| Compound | Space group | Method | Remark | Result | experiment |
|---|---|---|---|---|---|
| O6PtSrTe | P312, no. 149 | r²SCAN | - | E_hull 0.0 meV per atom; cohesive energy per atom 4.55 eV per atom; density ρ 6.56 g/cm³; energy of formation including the spin-orbit interaction -1.576 eV per atom | - |
| dirhodium trioxide | Pbcn, no. 60 | r²SCAN | - | E_hull 0.0 meV per atom; cohesive energy per atom 4.77 eV per atom; density ρ 8.31 g/cm³ | density = 8.36 g/cm³ (II, orthorhombic Pbna, 298 K, X-ray density) |
| CrCsO6Te | P312, no. 149 | r²SCAN | - | E_hull 103 meV per atom; cohesive energy per atom 4.17 eV per atom; density ρ 4.45 g/cm³; energy of formation including the spin-orbit interaction -1.552 eV per atom | - |
| AcO3V | Imma, no. 74 | r²SCAN+U | - | E_hull 0.0 meV per atom; density ρ 8.56 g/cm³; energy of formation including the spin-orbit interaction -3.258 eV per atom | - |
| Cs3Nb2S11 | P2_1/c, no. 14 | r²SCAN+rVV10 | - | E_hull 0.0 meV per atom; cohesive energy per atom 4.15 eV per atom; density ρ 3.34 g/cm³ | - |
| CaMnO2 | Fd-3m, no. 227 | r²SCAN+U | - | E_hull 24 meV per atom; density ρ 4.28 g/cm³ | - |
| MnC6O6N2H6S2F6 | P-1 | r²SCAN+U+rVV10 | - | E_hull 286 meV per atom; density ρ 2.14 g/cm³ | - |
| Ba3CeO9Pu2 | P-3m1, no. 164 | r²SCAN | - | E_hull 45 meV per atom; cohesive energy per atom 6.13 eV per atom; density ρ 7.65 g/cm³; energy of formation including the spin-orbit interaction -3.358 eV per atom | - |
| BaRuPoO6 | P312 | r²SCAN | - | E_hull 18 meV per atom; cohesive energy per atom 4.61 eV per atom; density ρ 6.11 g/cm³; energy of formation including the spin-orbit interaction -1.477 eV per atom | - |
| CrGeON | Pmc21 | r²SCAN | - | E_hull 659 meV per atom; cohesive energy per atom 4.30 eV per atom; density ρ 5.37 g/cm³ | - |
| AsCl6CsPb | P312, no. 149 | r²SCAN+rVV10 | - | E_hull 119 meV per atom; cohesive energy per atom 2.98 eV per atom; density ρ 3.26 g/cm³; energy of formation including the spin-orbit interaction -1.301 eV per atom | - |
| Ca2Mn2O7 | P-1, no. 2 | r²SCAN+U | - | E_hull 104 meV per atom; density ρ 3.58 g/cm³ | - |
| Ba2AmS6 | P42/nmc | r²SCAN+rVV10 | - | E_hull 23 meV per atom; cohesive energy per atom 4.53 eV per atom; density ρ 5.08 g/cm³; energy of formation including the spin-orbit interaction -1.713 eV per atom | - |
| B4CsH16Lu | I4_1/a, no. 88 | r²SCAN | - | E_hull 0.0 meV per atom; cohesive energy per atom 3.42 eV per atom; density ρ 2.34 g/cm³ | - |
| monoclinic erbium ultraphosphate | - | r²SCAN | 4f levels left out | E_hull 0.0 meV per atom; density ρ 3.57 g/cm³ | - |
| CrCuO8W2 | C2/c, no. 15 | r²SCAN+U | - | E_hull 28 meV per atom; density ρ 7.85 g/cm³ | - |